Calculated properties

Crystal  Symmetry  System  Functional  Static εr  lab value
SrHe2TiF6  Fm-3m  in the unit cell of CaHe2TiF6  GGA-PBEsol  6.1  -
Na2ScInI4Br2  P-1  -  GGA-PBEsol  12.3  -
orthorhombic KCN  Pmmn  -  GGA-PBEsol  4.9  KCN (cubic, Fm-3m): static permittivity 6.2 (at 2 MHz)
Na2MgSi3O8  P21  -  HSE06 hybrid DFT  7.0  -